Calculated properties

Calculations on the (101) surface plane of PrRu2B (space group Pnma) with RPBE yield an E_ads(N) from RPBE of -1.35 eV.